DFT results

tetragonal ZnKSeF (space group P4/nmm)
functional: r²SCAN+rVV10
magnetic moment: 0.00 μB per formula unit

tetragonal MnZnTl2Br6 (space group I4)
functional: r²SCAN+U+rVV10
net moment: 0.00 μB/formula unit

tetragonal ZnNiFe2P (space group P4/mmm)
functional: HSE06
remark: not the ground state
total spin moment: 5.56 μB per formula unit

tetragonal CaBaCsH3S (space group P4/nmm)
functional: r2SCAN
magnetic moment: 0.00 μB per formula unit

rhombohedral Zr2Y2N3 (space group R-3m)
functional: r2SCAN
remark: the magnetic order is undecided
total magnetic moment per formula unit: 0.99 μB

triclinic Al4Cd4LiNa3P8 (space group P1)
functional: r2SCAN
total magnetic moment: 0.00 μB/formula unit

tetragonal PdCo6 (space group I4/mmm)
functional: PBEsol
remark: another spin order may be lower
magnetic moment: 10.17 μB per formula unit

trigonal Ti4AlBe3N7 (space group P3m1)
functional: PBEsol
magnetic moment: 0.00 μB/formula unit

ScHf2Fe9 (space group R-3m)
functional: r2SCAN
net magnetisation: 18.28 μB per formula unit

La12Co6Ag (space group Im-3)
functional: r2SCAN
net moment per formula unit: 0.67 μB

cubic PtCoIrTi (space group F-43m)
functional: LDA
remark: another spin order may be lower
magnetic moment: 1.08 μB/formula unit

triclinic Ti3Cu2O7 (space group P-1)
functional: r2SCAN
net magnetisation: 0.00 μB per formula unit

Ta2MoCo (space group Fm-3m)
functional: revTPSS
total magnetic moment: 1.00 μB per formula unit

AcPd2Ge2 (space group C2/c)
functional: r2SCAN
total spin moment per formula unit: 0.00 μB

Y2Rh2In (space group P4/mbm)
functional: PBE
magnetic moment: 0.00 μB/formula unit

rhombohedral Ni7Fe3Gd2 (space group R3m)
functional: r2SCAN
total magnetic moment per formula unit: 2.53 Bohr magnetons

orthorhombic CuF4 (space group Cmce)
functional: r2SCAN
net magnetic moment: 0.00 μB per formula unit

cubic Cd4AgP11 (space group F-43m)
functional: r²SCAN+rVV10
total magnetic moment per formula unit: 0.00 μB

triclinic TiIn7Sc7PbF48 (space group P1)
functional: r²SCAN0
magnetic moment: 0.00 μB/formula unit

tetragonal Ga5V2 (space group P4/mbm)
functional: r2SCAN
total magnetic moment: 0.00 μB per formula unit

YI3 (space group R-3)
functional: r²SCAN+rVV10
total magnetic moment per formula unit: 0.00 Bohr magnetons

hexagonal AlBeLa2GeSi (space group P63mc)
functional: r2SCAN
total spin moment: 0.00 μB/formula unit

CaSiO2(OH)2 (space group Fdd2)
functional: r²SCAN+rVV10
net magnetic moment: 0.00 μB per formula unit

trigonal Hg2SeS (space group P3m1)
functional: r2SCAN
magnetic moment: 0.00 μB per formula unit

rhombohedral RhCaF6 (space group R-3)
functional: r2SCAN
net moment: 1.00 μB/formula unit

cubic V4GeSn3 (space group P-43m)
functional: AM05
remark: not the ground state
net magnetic moment: 6.91 μB/formula unit

tetragonal NbAg2CsS4 (space group I-42m)
functional: r²SCAN+rVV10
net magnetic moment: 0.00 μB/formula unit

rhombohedral MnLa2CdO6 (space group R-3)
functional: optPBE-vdW
remark: another spin order may be lower
total spin moment per formula unit: 3.0 μB

trigonal Ta17AuLi18O36 (space group P3m1)
functional: r2SCAN
total spin moment per formula unit: 0.00 μB

tetragonal TaSe4 (space group P4/mcc)
functional: r²SCAN+rVV10
magnetic moment per formula unit: 0.00 μB

KFeTa2O6 (space group Fm-3m)
functional: r²SCAN+SOC
remark: not the ground state
total magnetic moment per formula unit: 3.22 μB

rhombohedral Np3LaRb4S8 (space group R-3m)
functional: r²SCAN+rVV10
magnetic moment: 12.0 μB per formula unit